First-principles data

1. Ag8BC3 in Pm-3m: PBEsol (remark: doubtful: the cell and its end members may not have kept one structure) energy of mixing from Ag2B and Ag2C in the Fm-3m structure -0.459 meV/atom